## rhombohedral CuIn2Bi (R3m, rhombohedral), +2.4% biaxial strain in the (0001) plane
r2SCAN meta-GGA results
mean density of states in a window of roughly ±0.2 eV centred on E_F: 0.377 states/eV per atom
mean Fermi speed: 9.971 10⁵ m/s
mean in-plane stress (negative in compression): 1.558 GPa